Calculations on Al2 In1 N3 in P3m1, No. 156 (-3% [0001] uniaxial strain) with HSE06 yield a calculated bandgap of 2.6 eV.
Calculations on a Pd4 Sb1(101) slab in I4/m, No. 87 (terminated by Pd over Pd and Sb) with r²SCAN yield an electron work function of 4.6 eV.
With HSE06, we obtain for a phosphorus vacancy in P2 S6 Sr2 in P2$_{1}$/c, No. 14 a trap level E$_{t}$ − E$_{v}$ (1+/1−) of 2.23 eV and a trap depth E$_{c}$ − E$_{t}$ (1+/1−) of 2.04 eV.
Calculations on half-Heusler VCoSn in F$\bar{4}$3m, No. 216 with r²SCAN (remark: signs depend on the cell's orientation) yield a linear EO (Pockels) coefficient r$_{41}$ of -2.13 pm/V.